AuNpN (P4/nmm); DFT (r2SCAN); E_above_hull: 0.0 meV per atom; cohesion energy: 5.33 eV/atom; density of states at the Fermi energy: 0.43 per eV per atom; band-structure Sommerfeld coefficient γ_band: 3.03 mJ/(mol K²); density: 13.66 g/cm^3; SOC-corrected formation energy: -1.141 eV/atom